First-principles data

formula, space group, method, remark, result
cubic langbeinite-type Cd2K2O12S3, -, HSE06, -, magnetic moment 0.00 μB per formula unit
Ba3NP, Pnma, r²SCAN, -, total magnetic moment 0.00 μB per formula unit
CrVO5 (chromium vanadium oxide), P4/n, r2SCAN+U, -, magnetic moment 0.00 μB per formula unit
Co2ZrSe3 (cobalt zirconium selenide), P21/m, r2SCAN+rVV10, the magnetic order is undecided, magnetic moment 3.4 μB per formula unit
W3CoB3 (tungsten cobalt boride), Cmcm, revTPSS, -, magnetic moment 0.00 μB per formula unit
Cs3AlO3 (cesium aluminum oxide), C2/m, r²SCAN, -, magnetic moment 0.00 μB/formula unit
orthorhombic TlF, Pbcm, rev-vdW-DF2, -, total magnetic moment 0.00 μB per formula unit
Au2ScRuO6, Imma, r²SCAN, the magnetic order is undecided, net moment 0.00 μB/formula unit